Crystal; Symmetry; Case; Functional; Remark; Result
monoclinic Rb₄CuSb₂Cl₁₂; C2/m; -; r²SCAN+U+rVV10; -; DOS at EF with SOC 0.11 per eV per atom
monoclinic Y₂ZnInAl; P2₁/m; -; r2SCAN; -; "elastic stiffness C44 51.4 GPa; elastic stiffness C55 31.1 GPa; elastic stiffness C66 53.6 GPa; elastic stiffness C15 5.2 GPa; elastic stiffness C25 -8.2 GPa; elastic stiffness C35 6.0 GPa"
Hg3AsS4Cl; P63mc; -; r2SCAN; -; wavenumber of the highest-lying longitudinal polar phonon 383 cm^-1
rhombohedral ScNb₂Fe₉; R-3m; -; r2SCAN; -; "log-log slope of magnetic moment versus volume 1.08; bulk modulus (K) 158 GPa"
Y3Pt2AgIn3; P-62m; -; r2SCAN; -; "mean Y Bader volume 15.5 Å³; mean Pt Bader volume 29.1 Å³; mean Ag Bader volume 22.6 Å³; mean In Bader volume 23.6 Å³"
Hf2Au; P63/mmc; (0001) surface; r2SCAN; -; surface energy σ 1.41 J m⁻²
orthorhombic LaRh₂GeN; Cmcm; -; r2SCAN; -; "Ge 4s orbital occupancy per atom 1.4; centre of gravity of the occupied Ge 4s states with respect to the Fermi energy -9.52 eV; Ge 4p orbital occupancy per atom 2.6; centre of gravity of the occupied Ge 4p states with respect to the Fermi energy -3.88 eV; N 2p orbital occupancy per atom 3.9; centre of gravity of the occupied N 2p states with respect to the Fermi energy -4.02 eV"
orthorhombic Y₂ScRh₃; Cmmm; -; r2SCAN; -; "λ_dip (reflectance) 450 nm; reflectivity at the dip wavelength 29 %"
monoclinic IrIn₄S₂; C2/m; -; r²SCAN+rVV10; -; "unscreened Drude plasma energy 2.66 eV; smallest eigenvalue of the unscreened plasma frequency tensor 1.07 eV; lowest plasmon energy 14.07 eV; onset of interband transitions 0.40 eV; solar energy absorption of an opaque layer 59 %; luminous transmittance of a 10 nm thick film 48 %"
rhombohedral ZnGa₄As₄S; R3m; substitutional vanadium on the zinc site; r²SCAN with HSE06 band edges; -; "no. of unpaired electrons for defect charge +1 2; no. of unpaired electrons for defect charge 0 3"
tetragonal TiMo₂Ga₂; P4/mbm; -; r2SCAN; -; "real dielectric function ε1(633 nm) 9.1; imaginary permittivity ε″ at 633 nm 23"
orthorhombic K₂PO₃F (101); Pnma; terminated by F over F, from the bulk band edges; r2SCAN; -; surface ionization potential 6.28 eV
orthorhombic LaNiC₂; Amm2; -; r2SCAN; -; "shear modulus of elasticity 82.6 GPa; E 207 GPa; Poisson's ratio 0.25; density ρ 6.61 g/cm³; bulk modulus (K) 137 GPa; universal elastic anisotropy (AU) 0.27"
m-ZrO₂; -; tantalum-chlorine pair (TaZr–ClO); r2SCAN; -; "metastable transition level (+3/+4) above Ev -0.20 eV; metastable triple donor level (+2/+3) above Ev -0.43 eV; metastable acceptor level (−1/0) above Ev 4.21 eV; metastable double acceptor level (−2/−1) above Ev 4.33 eV"
hexagonal Cu₃Al; P6₃/mmc; -; PBEsol; -; "DOS within ~0.2 eV of EF 0.316 states/eV per atom; ΔE relative to Fm-3m -20.65 meV atom⁻¹"
tetragonal Mg₄RuGa₅; I4mm; -; r2SCAN; -; "real dielectric function ε1(633 nm) -8.0; imaginary permittivity ε″ at 633 nm 32"
orthorhombic BaMgZn₂Ga; Imm2; -; r2SCAN; -; "Bader partial charge averaged over Ba sites 1.19 e; Bader partial charge averaged over Mg sites 1.34 e; Bader partial charge averaged over Zn sites -0.66 e; Bader partial charge averaged over Ga sites -1.22 e"
orthorhombic ordered BaS₀.₂Se₀.₈; Immm; -; LDA; doubtful; average electron effective mass 0.37 m_e
orthorhombic Ni₅Rh₂Zn; Fmmm; -; r2SCAN; -; "(ρλ)_max (worst transport axis) 11.7 ×10⁻¹⁶ Ω m²; transport spin polarization 46 %"
monoclinic RbKAuAs; P2₁/m; -; PBEsol; doubtful; static dielectric constant κ 12.8
trigonal Ba₃NpP₂N₆; P-3m1; -; r2SCAN; -; abs(m_spin) on Np (SOC) 1.31 μ_B
tetragonal SrRuZnP; P4/nmm; -; r2SCAN; -; DOS within ~0.2 eV of EF 0.406 states/eV per atom
LaAs2; Cc; Te on As's site, site 4a at 0.2 0.38 0.1, in the growth that favours it most; r²SCAN with HSE06 band edges; further charges may be stable; "E_f(q = +1, EF = E_VBM) -0.33 eV; E_f(q = 0, EF = E_VBM) 0.71 eV"
rhombohedral HfH₂Po; R3m; -; r2SCAN; -; volume per atom 14.7 Å³/atom